Simulation summary

PET-OMat-S (machine-learned potential) gives Ni2PdInSn2 (Imma) a cell volume (24 atoms) of 449.5 Å³.